r2SCAN+rVV10 predicts that Cs<sub>3</sub>Sc<sub>8</sub>S<sub>12</sub> [P2/m, No. 10] has a cell volume V (23 atoms) of 539.8 Å³. MACE-MPA-0 (machine-learned potential) predicts that MgScAlHfO6 [R3] has a unit cell volume (hexagonal axes, 30 atoms) of 330.8 Å³ and a volume per atom of 11.03 Å³. DFT-HSE06 gives hexagonal molybdenum monophosphide a unit-cell volume of 28.15 Å³ and a number of atoms in the cell of 2. DFT-PBEsol predicts that Cr<sub>4</sub>Sn [I4/m, No. 87] has a conventional cell volume (Z = 2) of 127.8 Å³ and a volume per atom of 12.78 Å³.